1. HfSi (hafnium monosilicide) [#65]: TPSS volume of the conventional unit cell (4 atoms) 68.63 Å³
2. Cd3HgS3Te [P3m1]: PET-OMAD-S (machine-learned potential) volume of the conventional unit cell (8 atoms) 216.5 Å³
3. Cd$_{2}$HgSe$_{3}$ [#44]: mBEEF volume of the conventional unit cell 352.8 Å³, number of formula units Z 2, volume per atom 29.40 Å³
4. SnSi$_{3}$CGe$_{3}$ [#160]: r2SCAN meta-GGA volume of the conventional unit cell (hexagonal axes, Z = 3) 478.4 Å³